Computed values

Crystal	Symmetry	Method	Remark	Enthalpy of formation [eV per atom]
MgHfIrAl	F-43m, No. 216	RPA@r2SCAN	-	-0.5
PN2F5	P1, No. 1	optB86b-vdW	doubtful: it includes the strain energy of another functional's geometry	-2.0
MnHfTaO6	P4_2nm, No. 102	r2SCAN+U	-	-3.1
RbCl3	Pnma, No. 62	r2SCAN+rVV10	-	-1.3